1. Ga3AsSe3Te3 (R3m): BEEF-vdW unit-cell volume (hexagonal axes, Z = 3) 792.1 Å³, volume per atom 26.40 Å³
2. zinc-blende GaAs (F-43m): vdW-DF-cx unit-cell volume 188.9 Å³, number of formula units Z 4
3. Fe7Co (Fm-3m): r2SCAN+rVV10 unit-cell volume 377.9 Å³, number of atoms in the cell 32
4. Y3Co2 (P-3m1): PET-OMat-S (machine-learned potential) volume of the conventional unit cell (5 atoms) 110.3 Å³
5. ZrTiN2 (R-3m): PBEsol unit cell volume (hexagonal axes) 126.8 Å³, number of formula units Z 3
6. Li2PtAl3O6 (R-3m): r2SCAN conventional cell volume (hexagonal axes) 316.4 Å³, number of formula units Z 3
7. InBiO4 (Cmcm): PBE cell volume (24 atoms) 384.4 Å³
8. Al5N4As (Imm2): HISS conventional cell volume 238.7 Å³, number of formula units Z 2, volume per atom 11.93 Å³
9. TiRh2Al3 (P4/mmm): MS-PBEl cell volume 85.98 Å³, number of atoms in the cell 6, volume per atom 14.33 Å³
10. Ag6Al2GeO6 (P-31m): r2SCAN conventional cell volume 188.1 Å³, number of atoms in the cell 15
11. Hg6Ta3Pd2S6 (P321): r2SCAN cell volume (17 atoms) 346.5 Å³
12. NaLiSn4O6 (P-3m1): SevenNet-0 (machine-learned potential) unit cell volume 183.1 Å³, number of formula units Z 1
13. K2Cd (P6/mmm): LDA unit-cell volume 113.1 Å³, number of atoms in the cell 3, volume per atom 37.71 Å³
14. cubic perovskite YAlO3: CHGNet 0.3.0 (machine-learned potential) cell volume (5 atoms) 51.24 Å³
15. V2SnPt2Se10 (Cm): rVV10 unit cell volume (Z = 2) 683.3 Å³
16. In2Ga2PSbAs2 (C2): SevenNet-0+D3(BJ) (machine-learned potential) unit cell volume 417.6 Å³, number of formula units Z 2, volume per atom 26.10 Å³
17. Ba6SnSiO10 (I-42m): MACE-MPA-0+D3(BJ) (machine-learned potential) unit cell volume (36 atoms) 646.4 Å³
18. Y2PtAl (Amm2): r2SCAN cell volume V 189.3 Å³, number of formula units Z 2
19. LiAg2VO4 (Cc): r2SCAN volume of the conventional unit cell (32 atoms) 432.0 Å³
20. Cu2FeGa (P4/mmm): r2SCAN unit cell volume (4 atoms) 48.72 Å³, volume per atom 12.18 Å³
21. Fe3PtMn4 (Pmmm): PET-OMat-S (machine-learned potential) unit cell volume 92.54 Å³, number of atoms in the cell 8, volume per atom 11.57 Å³
22. CaMnRuGe2 (I-4m2): r2SCAN unit cell volume (10 atoms) 179.1 Å³
23. C20H13Br2Sb (P-1): rVV10 (remark: doubtful: it relaxed to a cell whose proportions differ from the given one's by over 8%) cell volume V 846.7 Å³, number of atoms in the cell 72
24. TaV3CrRh (Pm): PET-OMat-S (machine-learned potential) conventional cell volume (6 atoms) 84.20 Å³
25. RbTlO2 (R3m): PET-OMAD-S (machine-learned potential) unit cell volume (hexagonal axes, 12 atoms) 200.9 Å³
26. Ge7SiO16 (Cmmm): r2SCAN+rVV10 cell volume 434.4 Å³, number of formula units Z 2, volume per atom 9.050 Å³
27. CoGa3 (P4_2/mnm): LDA cell volume 236.7 Å³, number of atoms in the cell 16
28. Ga3N2P (P3m1): r2SCAN unit cell volume (Z = 2) 169.0 Å³
29. Cs6OTe2 (P-3m1): r2SCAN volume of the unit cell (Z = 1) 387.2 Å³, volume per atom 43.02 Å³
30. Mg2Hg2SSe3 (P3m1): r2SCAN cell volume V 216.2 Å³, number of formula units Z 1, volume per atom 27.02 Å³
31. WSe3 (Imma): LDA unit cell volume 358.2 Å³, number of atoms in the cell 16
32. Ag3In3Sn2 (Pmm2): PET-OMAD-S (machine-learned potential) unit-cell volume 178.3 Å³, number of formula units Z 1